| crystal | symmetry | theory | cell volume per atom [Å^3/atom] |
|---|---|---|---|
| CoGaSn | F-43m | r2SCAN+rVV10 | 16.7 |